the tetragonal Ge<sub>7</sub>Se<sub>12</sub>F<sub>4</sub> (001) surface in P-4 was studied in r2SCAN+rVV10, where its surface semilocal ionisation energy equals 7.45 eV and its surface semilocal electron affinity equals 5.51 eV. The (102) surface of ThZnAsN in P4/nmm (against: TiO2) was studied in r2SCAN+rVV10, where its surface semilocal ionisation energy equals 4.06 eV and its surface semilocal electron affinity equals 3.48 eV. the wurtzite-kesterite copper zinc germanium sulfide (010) surface (atoms: as cut) was studied in r2SCAN+rVV10, where its surface semilocal ionisation energy equals 4.73 eV and its surface semilocal electron affinity equals 3.59 eV. Measurements on SiC (6H, P63mc) find a surface electron affinity of 3.45 eV. Measurements on SiC (phase not stated) find a surface ionisation energy of 6.5 eV (approximate value). Within r2SCAN+rVV10, the 9R-silicon carbide (11-20) surface in R3m (against: water) is found to have a surface semilocal ionisation energy of 6.07 eV and a surface semilocal electron affinity of 3.44 eV. Within r2SCAN+rVV10, the orthorhombic Ba<sub>8</sub>Zr<sub>3</sub>TiSe<sub>2</sub>S<sub>14</sub> (010) surface in Cmmm (against: TiO2) is found to have a surface semilocal ionisation energy of 4.58 eV and a surface semilocal electron affinity of 4.04 eV.